| formula | symmetry | method | calculated offset of the absorption onset above the band gap [eV] | direct optical absorption onset E$_{onset}$ at 10 μm⁻¹ [eV] | direct-transition absorption coefficient α(589 nm) [per μm] | ideal solar cell efficiency for a 0.5 μm thick absorber with direct absorption only [%] |
|---|---|---|---|---|---|---|
| YCl$_{2}$ | R3m, No. 160 | r2SCAN+rVV10 shifted to the HSE06 gap | 1.05 | 2.23 | 5.9 | 7.8 |
| Ca$_{2}$HgAs$_{2}$ | Cmc2$_{1}$, No. 36 | r2SCAN+rVV10 shifted to the HSE06 gap | 0.23 | 1.95 | 12 | 25.4 |